MnNiF₆ (R3̄) was studied in harmonic phonons (r2SCAN+U, with PBE+U's Born charges), where its vibrational entropy at 298 K by r2SCAN+U equals 163.2 J/(mol K), its lowest phonon among the waves that double the cell (negative if imaginary) by r2SCAN+U equals 90 cm⁻¹, its ratio of the lowest phonon gap's upper edge to its lower (1 if there is no gap) by r2SCAN+U equals 1.27, its highest phonon at Γ without the LO shift by r2SCAN+U equals 616 cm⁻¹, its most imaginary phonon (negative, or 0 if there is none) by r2SCAN+U equals 0 cm⁻¹ and its lowest optical phonon at Γ (negative if imaginary) by r2SCAN+U equals 144 cm⁻¹.

Mn₂Li₇O₆F₃ (R3̄) was studied in harmonic phonons (r2SCAN+U, with PBEsol+U's Born charges), where its vibrational entropy at 298 K by r2SCAN+U equals 265 J/(mol K), its lowest phonon among the waves that double the cell (negative if imaginary) by r2SCAN+U equals 76 cm⁻¹, its ratio of the lowest phonon gap's upper edge to its lower (1 if there is no gap) by r2SCAN+U equals 1, its highest phonon at Γ without the LO shift by r2SCAN+U equals 690 cm⁻¹, its most imaginary phonon (negative, or 0 if there is none) by r2SCAN+U equals 0 cm⁻¹ and its lowest optical phonon at Γ (negative if imaginary) by r2SCAN+U equals 151 cm⁻¹.

Within harmonic phonons (r2SCAN+U, with PBE+U's Born charges), CrZnF₆ (R3̄) is found to have a vibrational entropy at 298 K by r2SCAN+U of 183.2 J/(mol K), a lowest phonon among the waves that double the cell (negative if imaginary) by r2SCAN+U of 66 cm⁻¹, a ratio of the lowest phonon gap's upper edge to its lower (1 if there is no gap) by r2SCAN+U of 1.04, a highest phonon at Γ without the LO shift by r2SCAN+U of 643 cm⁻¹, a most imaginary phonon (negative, or 0 if there is none) by r2SCAN+U of 0 cm⁻¹ and a lowest optical phonon at Γ (negative if imaginary) by r2SCAN+U of 127 cm⁻¹.

Within harmonic phonons (r2SCAN+U, with PBE+U's Born charges), MnSr₂O₄ (I4/mmm) is found to have a vibrational entropy at 298 K by r2SCAN+U of 145.6 J/(mol K), a lowest phonon among the waves that double the cell (negative if imaginary) by r2SCAN+U of 73 cm⁻¹, a ratio of the lowest phonon gap's upper edge to its lower (1 if there is no gap) by r2SCAN+U of 1, a highest phonon at Γ without the LO shift by r2SCAN+U of 531 cm⁻¹, a most imaginary phonon (negative, or 0 if there is none) by r2SCAN+U of 0 cm⁻¹ and a lowest optical phonon at Γ (negative if imaginary) by r2SCAN+U of 132 cm⁻¹.